DFT results

* tetragonal Nb$_2$ZrCN$_2$ in No. 139: DFT-PBEsol unit-cell volume 133.9 Å³, number of atoms in the cell 12
* Tl2CdGeS4 in I-42m: TM unit-cell volume (16 atoms) 384.5 Å³